Within r2SCAN+rVV10, BaC₅Ga₄ in Pm is found to have a volume of the conventional unit cell (80 atoms) of 1260 Å³.
Within DFT-PBEsol, GePb in F4̄3m is found to have a unit cell volume (8 atoms) of 252.9 Å³.
Within DFT (r2SCAN), YPd2Ga2 in P4/nmm is found to have a cell volume V of 183.4 Å³ and a number of atoms in the cell of 10.
Within DFT-PBEsol, AgGeMnPt in F4̄3m is found to have a cell volume V (Z = 4) of 245.1 Å³.
Within DFT-PBEsol, NbP in I4₁md is found to have a conventional cell volume of 124.3 Å³ and a number of atoms in the cell of 8.
Within MEAM (force field), Co₃Mn in Pm3̄m is found to have a unit cell volume (Z = 1) of 44.67 Å³ and a volume per atom of 11.17 Å³.
MoS₆WZr in Cm was studied in rVV10, where its unit cell volume (18 atoms) equals 356.1 Å³ and its volume per atom equals 19.79 Å³.
beta-O₃U was studied in DFT (LDA) (remark: it relaxed far from the starting structure), where its conventional cell volume (Z = 10) equals 549.6 Å³.
AlGaMgO₄ in Cmc2₁ was studied in r2SCAN+rVV10, where its unit cell volume equals 248.8 Å³, its number of atoms in the cell equals 28 and its volume per atom equals 8.887 Å³.
Within DFT (r2SCAN), Mg₃Pd in Pnma is found to have a conventional cell volume (16 atoms) of 317.6 Å³.
AuIn₄Pd in P4/mmm was studied in hybrid DFT (HSE06), where its unit-cell volume equals 136.4 Å³ and its number of atoms in the cell equals 6.
Within DFT (r2SCAN), Mn₃Te₄ in Cmmm is found to have a unit-cell volume (Z = 2) of 372.0 Å³.
Within DFT-PBE, NOTi₂ in R3̄m is found to have a unit-cell volume (hexagonal axes) of 118.0 Å³ and a number of atoms in the cell of 12.
Within PET-OMAD-S (machine-learned potential), AgAsISb in Pmc2₁ (remark: doubtful: it relaxed to a cell whose proportions differ from the given one's by over 8%) is found to have a cell volume V of 214.2 Å³, a number of formula units Z of 2 and a volume per atom of 26.77 Å³.
Cl₆FeIn₂Pb in R3̄ was studied in DFT-PBEsol, where its cell volume (hexagonal axes, Z = 3) equals 808.9 Å³ and its volume per atom equals 26.96 Å³.
Ba₃S₆ScU in R3̄c was studied in r2SCAN+rVV10, where its unit cell volume (hexagonal axes, 66 atoms) equals 1765 Å³.
Within DFT (r2SCAN), perovskite CaHfO₃ is found to have a conventional cell volume of 253.8 Å³, a number of formula units Z of 4 and a volume per atom of 12.69 Å³.
Within DFT-PBEsol, Ca2H3Br in P-3m1 is found to have a conventional cell volume of 86.77 Å³ and a number of formula units Z of 1.
CsAlTeS in Cc was studied in r2SCAN+rVV10, where its volume of the unit cell (16 atoms) equals 569.8 Å³.
Within DFT (r2SCAN), Al₂InN₅Sc₂ in R3m is found to have a unit-cell volume (hexagonal axes) of 311.7 Å³ and a number of formula units Z of 3.
N₅TiW₄ in P6̄m2 was studied in DFT (r2SCAN), where its cell volume V (Z = 1) equals 100.6 Å³.
CaMg2TeO6 in R3 was studied in r2SCAN+rVV10, where its cell volume (hexagonal axes) equals 338.7 Å³, its number of formula units Z equals 3 and its volume per atom equals 11.29 Å³.
Zr2SiN in P63/mmc was studied in r2SCANh, where its cell volume equals 123.0 Å³, its number of atoms in the cell equals 8 and its volume per atom equals 15.38 Å³.
Within DFT (r2SCAN), TiGa3Si2 in P6322 is found to have a unit cell volume (12 atoms) of 183.4 Å³.
C₂CuO₆Sb in R3̄ was studied in SevenNet-0 (machine-learned potential), where its cell volume (hexagonal axes, Z = 3) equals 334.8 Å³ and its volume per atom equals 11.16 Å³.
LaLuO₆Sc₂ in P3̄m1 was studied in MACE-MPA-0 (machine-learned potential), where its cell volume (10 atoms) equals 141.9 Å³.
Within DFT (r2SCAN), PReTcV in I4̄ is found to have a unit cell volume of 425.0 Å³ and a number of atoms in the cell of 32.
BaPt2S3 in P41212 was studied in SevenNet-l3i5 (machine-learned potential), where its unit cell volume (24 atoms) equals 589.3 Å³.
Within r2SCANh, Ba2YTaO6 in I4/m is found to have a cell volume V (20 atoms) of 300.0 Å³ and a volume per atom of 15.00 Å³.
Within DFT (r2SCAN), CuNi₄O₅ in I4/m is found to have a unit cell volume of 182.0 Å³ and a number of formula units Z of 2.
Within rVV10, BrCa₂CdI₅ in Cm is found to have a unit cell volume (18 atoms) of 681.5 Å³.
Within vdW-DF2, HfSi2 in P21/m is found to have a unit cell volume of 105.3 Å³, a number of formula units Z of 2 and a volume per atom of 17.55 Å³.